Computed values

tetragonal CsPb<sub>2</sub>Br<sub>5</sub> (space group I4/mcm) by RPBE -> cell volume 1367 Å³, number of atoms in the cell 32
BaPtSn2Si (space group I4mm) by mBEEF -> cell volume V 240.3 Å³, number of formula units Z 2
LuPa3N4 (space group P4/nmm) by PBEsol -> volume of the conventional unit cell (Z = 2) 229.6 Å³
Ge3 Mo1 Si3 W2 (space group C2) by PBE -> unit cell volume (18 atoms) 261.0 Å³, volume per atom 14.50 Å³
HgZnS2 (space group R3m) by PBEsol+D3(BJ) -> unit cell volume (hexagonal axes) 259.2 Å³, number of atoms in the cell 12
Ti3MoWAl (space group I4/mmm) by r2SCAN -> conventional cell volume (Z = 4) 385.1 Å³
ferroelectric LiNbO<sub>3</sub> by PET-OMAD-S (machine-learned potential) -> volume of the unit cell (hexagonal axes) 315.6 Å³, number of atoms in the cell 30
Mg4 Sr1 Y3 (space group P4/mmm) by HISS -> cell volume V (8 atoms) 239.8 Å³